KPd₂O₃ in R-3m, No. 166 / r2SCAN + SOC (remark: The undoped crystal's own electrons and holes change the coefficient by 10 μV/K or more up to 10¹⁹ per cm³ at 600 K and up to 10²⁰ at 900 K, and the second set's often at heavier doping and lower temperature too. Those values hang on the gap, and on giving electrons and holes the same relaxation time. r2SCAN usually makes a gap too narrow. HSE06 gives these bands a gap of 1.71 eV) / undoped electrical conductivity over relaxation time along the a axis at 300 K 0.00044 ×10¹⁸ per Ω m s / undoped electrical conductivity over relaxation time along the a axis at 600 K 0.14 ×10¹⁸ per Ω m s / undoped electrical conductivity over relaxation time along the a axis at 900 K 1.1 ×10¹⁸ per Ω m s / σ_cc/τ at zero doping and T = 300 K 8.3e-06 ×10¹⁸ per Ω m s / σ_cc/τ at zero doping and T = 600 K 0.0020 ×10¹⁸ per Ω m s / σ_cc/τ at zero doping and T = 900 K 0.012 ×10¹⁸ per Ω m s
Ga2Te2S in Imm2 / r2SCAN + SOC / undoped electrical conductivity over relaxation time along the a axis at 900 K 0.00042 ×10¹⁸ per Ω m s / relaxation-time-normalized electrical conductivity of the undoped crystal parallel to the b axis at 900 K 0.00058 ×10¹⁸ per Ω m s / σ_cc/τ at zero doping and T = 900 K 0.00020 ×10¹⁸ per Ω m s
CaSn4Te5 in Immm / r2SCAN + SOC (remark: The undoped crystal's own electrons and holes change the coefficient by 10 μV/K or more up to 10¹⁸ per cm³ at 600 K and up to 10¹⁹ at 900 K, and the second set's often at heavier doping and lower temperature too. Those values hang on the gap, and on giving electrons and holes the same relaxation time. r2SCAN usually makes a gap too narrow. HSE06 gives these bands a gap of 0.40 eV) / σ_cc/τ at zero doping and T = 300 K 0.0022 ×10¹⁸ per Ω m s / σ_cc/τ at zero doping and T = 600 K 0.095 ×10¹⁸ per Ω m s / σ_cc/τ at zero doping and T = 900 K 0.52 ×10¹⁸ per Ω m s
Li₂Pd in P6/mmm, No. 191 / r2SCAN + SOC (remark: The undoped crystal's own electrons and holes change the coefficient by 10 μV/K or more up to 10²¹ per cm³ at 300 K, up to 10²¹ at 600 K and up to 10²¹ at 900 K, and the second set's often at heavier doping and lower temperature too. Those values, of which some even have their sign reversed, hang on the overlap, and on giving electrons and holes the same relaxation time. HSE06 gives these bands no gap) / undoped electrical conductivity over relaxation time along the a axis at 300 K 440 ×10¹⁸ per Ω m s / undoped electrical conductivity over relaxation time along the a axis at 600 K 440 ×10¹⁸ per Ω m s / undoped electrical conductivity over relaxation time along the a axis at 900 K 440 ×10¹⁸ per Ω m s / σ_cc/τ at zero doping and T = 300 K 1400 ×10¹⁸ per Ω m s / σ_cc/τ at zero doping and T = 600 K 1400 ×10¹⁸ per Ω m s / σ_cc/τ at zero doping and T = 900 K 1400 ×10¹⁸ per Ω m s
PdSnSe₄ in C2/m, No. 12 / HSE06 + SOC / electrical conductivity per relaxation time σ/τ of the undoped material at 300 K 0.0048 ×10¹⁸ per Ω m s / electrical conductivity per relaxation time σ/τ of the undoped material at 600 K 0.31 ×10¹⁸ per Ω m s / electrical conductivity per relaxation time σ/τ of the undoped material at 900 K 1.6 ×10¹⁸ per Ω m s
Li3SmBi2 in P-3m1 / r2SCAN + SOC (remark: The undoped crystal's own electrons and holes change the coefficient by 10 μV/K or more up to 10²⁰ per cm³ at 300 K, up to 10²⁰ at 600 K and up to 10²⁰ at 900 K, and the second set's often at heavier doping and lower temperature too. Those values, of which some even have their sign reversed, hang on the overlap, and on giving electrons and holes the same relaxation time. r2SCAN can close a real gap. In the DFT code and without spin-orbit coupling, HSE06 gives these bands no gap) / undoped electrical conductivity over relaxation time along the a axis at 300 K 37 ×10¹⁸ per Ω m s / undoped electrical conductivity over relaxation time along the a axis at 600 K 40 ×10¹⁸ per Ω m s / undoped electrical conductivity over relaxation time along the a axis at 900 K 46 ×10¹⁸ per Ω m s / σ_cc/τ at zero doping and T = 300 K 36 ×10¹⁸ per Ω m s / σ_cc/τ at zero doping and T = 600 K 37 ×10¹⁸ per Ω m s / σ_cc/τ at zero doping and T = 900 K 38 ×10¹⁸ per Ω m s
LaCuSnSe₃ in P2₁/m, No. 11 / r2SCAN + SOC (remark: The undoped crystal's own electrons and holes change the coefficient by 10 μV/K or more up to 10¹⁸ per cm³ at 900 K, and the second set's often at heavier doping and lower temperature too. Those values hang on the gap, and on giving electrons and holes the same relaxation time. r2SCAN usually makes a gap too narrow) / electrical conductivity per relaxation time σ/τ of the undoped material at 600 K 5.5e-05 ×10¹⁸ per Ω m s / electrical conductivity per relaxation time σ/τ of the undoped material at 900 K 0.0046 ×10¹⁸ per Ω m s
Cu₂HgSiSe₃S in Cm, No. 8 / r2SCAN + SOC (remark: The undoped crystal's own electrons and holes change the coefficient by 10 μV/K or more up to 10¹⁹ per cm³ at 600 K and up to 10²⁰ at 900 K, and the second set's often at heavier doping and lower temperature too. Those values, of which some even have their sign reversed, hang on the gap, and on giving electrons and holes the same relaxation time. r2SCAN usually makes a gap too narrow. HSE06 gives these bands a gap of 1.05 eV) / electrical conductivity per relaxation time σ/τ of the undoped material at 300 K 0.0016 ×10¹⁸ per Ω m s / electrical conductivity per relaxation time σ/τ of the undoped material at 600 K 0.15 ×10¹⁸ per Ω m s / electrical conductivity per relaxation time σ/τ of the undoped material at 900 K 0.87 ×10¹⁸ per Ω m s
Cd₂Ge₂As₃P in C2, No. 5 / r2SCAN + SOC (remark: The undoped crystal's own electrons and holes change the coefficient by 10 μV/K or more up to 10¹⁸ per cm³ at 600 K and up to 10¹⁹ at 900 K, and the second set's often at heavier doping and lower temperature too. Those values hang on the gap, and on giving electrons and holes the same relaxation time. r2SCAN usually makes a gap too narrow. HSE06 gives these bands a gap of 0.83 eV) / smallest principal value of intrinsic σ/τ at 300 K 0.00015 ×10¹⁸ per Ω m s / smallest principal value of intrinsic σ/τ at 600 K 0.031 ×10¹⁸ per Ω m s / smallest principal value of intrinsic σ/τ at 900 K 0.24 ×10¹⁸ per Ω m s
CaMgTe₂ in R-3m, No. 166 / r2SCAN + SOC / electrical conductivity per relaxation time σ/τ of the undoped material at 900 K 5e-05 ×10¹⁸ per Ω m s
ScSeS in P-1 / r2SCAN + SOC / electrical conductivity per relaxation time σ/τ of the undoped material at 900 K 0.0069 ×10¹⁸ per Ω m s
CdI2-type zirconium(IV) telluride / r2SCAN + SOC (remark: The undoped crystal's own electrons and holes change the coefficient by 10 μV/K or more up to 10²⁰ per cm³ at 300 K, up to 10²¹ at 600 K and up to 10²¹ at 900 K, and the second set's often at heavier doping and lower temperature too. Those values, of which some even have their sign reversed, hang on the overlap, and on giving electrons and holes the same relaxation time. r2SCAN can close a real gap. HSE06 gives these bands no gap) / electrical conductivity per relaxation time σ/τ of the undoped material at 300 K 74 ×10¹⁸ per Ω m s / electrical conductivity per relaxation time σ/τ of the undoped material at 600 K 77 ×10¹⁸ per Ω m s / electrical conductivity per relaxation time σ/τ of the undoped material at 900 K 81 ×10¹⁸ per Ω m s
TiNiGe in Pnma, No. 62 / HSE06 + SOC / undoped electrical conductivity over relaxation time along the a axis at 300 K 11 ×10¹⁸ per Ω m s / undoped electrical conductivity over relaxation time along the a axis at 600 K 13 ×10¹⁸ per Ω m s / undoped electrical conductivity over relaxation time along the a axis at 900 K 15 ×10¹⁸ per Ω m s / relaxation-time-normalized electrical conductivity of the undoped crystal parallel to the b axis at 300 K 30 ×10¹⁸ per Ω m s / relaxation-time-normalized electrical conductivity of the undoped crystal parallel to the b axis at 600 K 37 ×10¹⁸ per Ω m s / relaxation-time-normalized electrical conductivity of the undoped crystal parallel to the b axis at 900 K 45 ×10¹⁸ per Ω m s
Na2AuSb in Cmcm / r2SCAN + SOC (remark: The undoped crystal's own electrons and holes change the coefficient by 10 μV/K or more up to 10¹⁹ per cm³ at 600 K and up to 10¹⁹ at 900 K, and the second set's often at heavier doping and lower temperature too. Those values, of which some even have their sign reversed, hang on the gap, and on giving electrons and holes the same relaxation time. r2SCAN usually makes a gap too narrow. HSE06 gives these bands a gap of 0.53 eV) / electrical conductivity per relaxation time σ/τ of the undoped material at 300 K 0.0017 ×10¹⁸ per Ω m s / electrical conductivity per relaxation time σ/τ of the undoped material at 600 K 0.21 ×10¹⁸ per Ω m s / electrical conductivity per relaxation time σ/τ of the undoped material at 900 K 1.4 ×10¹⁸ per Ω m s
La₂BiCuS₅ in Pnma, No. 62 / r2SCAN + SOC (remark: The undoped crystal's own electrons and holes change the coefficient by 10 μV/K or more up to 10¹⁸ per cm³ at 900 K, and the second set's often at heavier doping and lower temperature too. Those values hang on the gap, and on giving electrons and holes the same relaxation time. r2SCAN usually makes a gap too narrow. HSE06 gives these bands a gap of 1.56 eV) / electrical conductivity per relaxation time σ/τ of the undoped material at 600 K 0.00011 ×10¹⁸ per Ω m s / electrical conductivity per relaxation time σ/τ of the undoped material at 900 K 0.0071 ×10¹⁸ per Ω m s
ZnO (zinc monoxide) in P6₃mc, No. 186 / r2SCAN + SOC (remark: The undoped crystal's own electrons and holes change the coefficient by 10 μV/K or more up to 10¹⁸ per cm³ at 900 K, and the second set's often at heavier doping and lower temperature too. Those values hang on the gap, and on giving electrons and holes the same relaxation time. r2SCAN usually makes a gap too narrow. HSE06 gives these bands a gap of 2.45 eV) / undoped electrical conductivity over relaxation time along the a axis at 900 K 0.0071 ×10¹⁸ per Ω m s / σ_cc/τ at zero doping and T = 900 K 0.0071 ×10¹⁸ per Ω m s